Calculated properties

BaMgH4 in Cmcm, electrons / r2SCAN + spin-orbit coupling / maximum power factor divided by relaxation time at room temperature 11 ×10¹⁰ W/(m K² s) / maximum power factor divided by relaxation time at 600 K 31 ×10¹⁰ W/(m K² s) / maximum power factor divided by relaxation time at 900 K 51 ×10¹⁰ W/(m K² s)
AlZn$_{2}$Sr in Cmcm, #63 / r2SCAN / imaginary part of the interband dielectric function at 0.5 eV 45 / imaginary part of the interband dielectric function at 0.75 eV 29 / imaginary part of the interband dielectric function at 1 eV 22 / imaginary part of the interband dielectric function at 1.25 eV 21 / imaginary part of the interband dielectric function at 1.5 eV 25 / imaginary part of the interband dielectric function at 2 eV 18
Cs2Li2ThSe4 in C2/m / r2SCAN+rVV10 shifted to the HSE06 gap / refractive index in the long-wavelength limit 2.20 / optical dielectric constant 4.83 / n at 589 nm 2.32 / long-wavelength refractive-index anisotropy 0.079 / Δn(589 nm) 0.107 / Abbe coefficient 13
AlPd$_{3}$Sr$_{2}$Ge$_{4}$ in P$\bar{4}$m2, #115 / r2SCAN / imaginary part of the interband dielectric function at 3 eV 9.7 / imaginary part of the interband dielectric function at 5 eV 7.2